DFT results

GaAlO₃ (space group Cm), neutral O vacancy defect (VO) (next to 3 Al), 30 atoms per supercell, pure elements as reference; GGA-PBEsol; defect formation energy 6.6 eV
NiSbTe₄ (space group P2/m), neutral antisite Sb on the Ni sublattice (SbNi), 24 atoms per supercell, pure elements as reference; PET-OMat-S (machine-learned potential); defect formation energy 0.6 eV
ZrPtS2Se2 (space group P3m1), neutral Se vacancy (next to 3 Pt), 24-atom cell, from the pure elements; rev-vdW-DF2; defect formation energy 2.1 eV
HfZr₂SiO₈ (space group I4̄), neutral O vacancy defect (VO) (3-fold site), 24 atoms per supercell, pure elements as reference; GGA-PBE; defect formation energy 6.1 eV
Sr2CuAsO6 (space group Fm-3m), neutral Cu vacancy, 40-atom cell, from the pure elements; SevenNet-0 (machine-learned potential); defect formation energy 2.8 eV
Si₄BAsO₁₂ (space group P1), neutral O vacancy defect (VO), in the oxygen-rich limit; r²SCAN; defect formation energy 1.4 eV
Si₂CGe (space group P3m1), neutral Si vacancy defect (VSi) (site 5 of 6), 36 atoms per supercell, pure elements as reference; GGA-PBEsol; defect formation energy 2.8 eV
WMoSi4 (space group Cmme), neutral W vacancy, 36-atom cell, from the pure elements; PET-OMat-S (machine-learned potential); defect formation energy 3.5 eV
GaS, neutral antisite Ga on the S sublattice (GaS) in a sheet, S-rich limit, 36-atom supercell; GGA-PBE (remark: doubtful: it includes the strain energy of another functional's geometry); defect formation energy 5.2 eV
Pd₂Si (space group P31m), neutral Pd vacancy defect (VPd) (4-fold site), Pd-rich limit, 27-atom supercell; LDA; defect formation energy 1.7 eV
HfTaSi₂ (space group R3̄m), neutral Si self-interstitial (Siᵢ), 28 atoms per supercell, pure elements as reference; GGA-PBEsol; defect formation energy 0.8 eV
diamond cubic Sn, neutral Li in an interstitial position (Liᵢ), 32 atoms per supercell, pure elements as reference; GGA-PBE; defect formation energy -0.3 eV
Sc₃Ga₂AlN₆ (space group Cm), neutral Ga vacancy defect (VGa) (site 2 of 2), 36 atoms per supercell, pure elements as reference; MACE-MPA-0 (machine-learned potential); defect formation energy 3.8 eV
MgSn₃O₄ (space group I4mm), neutral antisite Mg on the Sn sublattice (MgSn) (site 2 of 2), 32 atoms per supercell, pure elements as reference; r2SCAN+D3(BJ); defect formation energy -2.1 eV